Computed values

We ran DFT-HSE06 on MgLaAu2Zn2 (space group C2/m, no. 12) and found that its unit cell volume is 249.2 Å³ and its number of formula units Z is 2.
When Ba2HfO4 (space group I4/mmm, no. 139) is calculated with DFT-r2SCAN, the unit cell volume is 233.9 Å³ and the number of atoms in the cell is 14.
When HfZn (space group Pm-3m) is calculated with DFT-r2SCAN, the unit cell volume (Z = 1) is 35.14 Å³ and the volume per atom is 17.57 Å³.
We ran DFT-PBEsol on TiIrO4 (space group Cmmm, no. 65) and found that its unit cell volume is 126.1 Å³, its number of formula units Z is 2 and its volume per atom is 10.51 Å³.
When barium monogermanide (BaGe) (space group Cmcm, no. 63) is calculated with DFT-PBEsol, the unit cell volume is 252.7 Å³, the number of formula units Z is 4 and the volume per atom is 31.59 Å³.
When Na2Cu2ZrS4 (space group C2/m, no. 12) is calculated with r2SCAN+rVV10, the unit cell volume (Z = 2) is 327.4 Å³ and the volume per atom is 18.19 Å³.
We ran DFT-HSE06 on Mg2NbN3 (space group C2/c, no. 15) and found that its unit cell volume (24 atoms) is 292.3 Å³.
We ran MACE-MPA-0 (machine-learned potential) on RhMn (space group Pm-3m, no. 221) (remark: not the ground state; doubtful: the cell's symmetry or starting geometry may have kept it from a lower structure) and found that its unit cell volume (2 atoms) is 28.30 Å³.
We ran DFT-PBEsol on low-temperature trilithium arsenate and found that its unit cell volume is 168.0 Å³ and its number of atoms in the cell is 16.
We ran DFT-PBE on Mg5Al2Zn (space group Amm2) and found that its unit cell volume is 318.4 Å³, its number of formula units Z is 2 and its volume per atom is 19.90 Å³.
We ran SevenNet-0 (machine-learned potential) on RbCuMgF4 (space group P4/mmm, no. 123) and found that its unit cell volume is 116.7 Å³ and its number of formula units Z is 1.
We ran SevenNet-l3i5 (machine-learned potential) on PdBi (space group P6_3/mmc, no. 194) and found that its unit cell volume (4 atoms) is 92.97 Å³.
When TiZnAl (space group P6_3/mmc, no. 194) is calculated with HSE12s, the unit cell volume (6 atoms) is 92.48 Å³ and the volume per atom is 15.41 Å³.
We ran r2SCAN+U on FeSbO3 (space group R3m, no. 160) and found that its unit cell volume (hexagonal axes) is 197.8 Å³ and its number of formula units Z is 3.
When Y2Au2Sn (space group P4_2/mnm, no. 136) is calculated with r2SCAN+rVV10, the unit cell volume (Z = 4) is 460.0 Å³.
We ran r2SCAN+D3(BJ) on Sn3ZrS3Se5 (space group Cm, no. 8) and found that its unit cell volume is 600.4 Å³, its number of formula units Z is 2 and its volume per atom is 25.02 Å³.